Calculated properties

With DFT (r2SCAN), we obtain for Sn3Si4C3 [R3m] (+2% biaxial strain in the (0001) plane) an out-of-plane strain ε_⊥ for the (0001) orientation of -0.784 %.
With DFT (r2SCAN), we obtain for MoPd4 [R-3m] (+0.75% biaxial strain in the (0001) plane) an out-of-plane strain ε_⊥ for the (0001) orientation of -0.516 %.